Calculated properties

orthorhombic SrSc2O4 (#63); Boltzmann equation in r2SCAN; fractional contribution of intermode tunnelling to κph at T = 600 K from the phonon Boltzmann equation in r2SCAN 15.17 %; lattice thermal conductivity anisotropy ratio κ_max/κ_min at 600 K (BTE, r2SCAN) 1.56; lattice thermal conductivity along the least conductive direction at 600 K (BTE, r2SCAN) 3.49 W/(m K); mean relative phonon linewidth at 600 K (BTE, r2SCAN) 4.52 %; r2SCAN direction-averaged lattice thermal conductivity κL at 600 K 4.3 W/(m K)